Computed values

formula  space group  case  theory  remark  magnetization M [μB per atom]
Sr3NiSb2O9  P-3m1, #164  -  HSE06  -  0.1
Mn3GeC  Pm-3m, #221  -  r²SCAN  -  0.0
In11GaW12O48  Cmmm, #65  -  r2SCAN+U  the magnetic order is undecided  0.0
BaSrFe2C6  Fm-3m, #225  -  r²SCAN  -  0.7
HfV3O6  R-3, #148  on the lattice of HfNb3O6  PBEsol  -  0.6
Y6Al2O  Fm-3m, #225  -  r²SCAN  -  0.0
Nb3Se2  I4/mmm, #139  -  vdW-DF-cx  -  0.0
RbNi12CuZn9Sb2  Pmm2, #25  -  r²SCAN  the magnetic order is undecided  0.0
Ni5Cu  P-6m2, #187  +1.5% biaxial strain in the (0001) plane  vdW-DF2  -  0.4
Y3FeNi  C2/m, #12  -  LDA  -  0.0
Sr2MnZrO6  I4/m, #87  -  r2SCAN+U  -  0.0
FeCl3F4  P-1, #2  -  r2SCAN+U+rVV10  -  0.0
HgReO3  P-1, #2  -  r2SCAN+rVV10  -  0.0
CuMg4O5  P21/m, #11  -  r2SCAN+U  -  0.0
Pt4Pd6LiNi  I4/mmm  -  r²SCAN  -  0.4
HfNi5  P6/mmm, #191  -  r²SCAN  -  0.3
Ba3RhO6  C2/m  -  r²SCAN  -  0.0
NaTl2NpCl6  C2/m, #12  -  r2SCAN+U  -  0.4
Ca2Co2Si2C  C2/m, #12  -  r²SCAN  -  0.0
YPaIr  Pnma, #62  -  r²SCAN  -  0.0
SrUI6  C2/c, #15  -  r2SCAN+rVV10  -  0.2
SiO2  C2/m  -  r²SCAN  -  0.0
MnAuGa  P63/mmc  -  WC  -  1.2
K3MnCrO8  R3m, #160  -  r2SCAN+rVV10  -  0.0
Fe4Cu5  I4/mmm, #139  -  PBEsol+SOC  -  1.1
Tl4AlBr3Cl4  P63, #173  -  r2SCAN+rVV10  -  0.0
CeGaO3  R-3c, #167  -  PBEsol  -  0.2
MnCr2SiSe6  R3, #146  -1% biaxial strain in the (0001) plane  LDA  -  1.1
MgNiO2  I41/amd, #141  -  r2SCAN+U  -  0.0
Y6NiRh  Pmc21, #26  -  r²SCAN  -  0.1
Sc5MgAg3  P63/mcm  -  r²SCAN  -  0.1
Mn4ZnGa3Ge4  Amm2  -  r²SCAN  -  1.1